compound & space group & functional & result \\
\hline
Pb$_2$TiZrO$_6$ & P4/mmm & LDA & unit cell volume (10 atoms) 128.4 Å³ \\
V$_7$Ir & I4/mmm & HSE06 & cell volume V 207.7 Å³; number of atoms in the cell 16; volume per atom 12.98 Å³ \\
Ni2Ga2N & P4/mmm & PBEsol & cell volume (Z = 1) 60.83 Å³; volume per atom 12.17 Å³ \\
RbK2Co3F9 & P1 & PBE+U & cell volume V 443.4 Å³; number of atoms in the cell 30; volume per atom 14.78 Å³ \\